Computed values

## ZnRu4Zr3 (R-3m)
DFT-r2SCAN results
Im ε_inter at ħω = 3 eV: 24
Im ε_inter at ħω = 5 eV: 14

## Al6CoLa (P4/mmm)
DFT-r2SCAN results
Im ε_inter at ħω = 3 eV: 16
Im ε_inter at ħω = 5 eV: 8.4